First-principles data

[PBE] trigonal CuAlNCl (P3m1, no. 156): unit-cell volume (4 atoms) = 56.88 Å³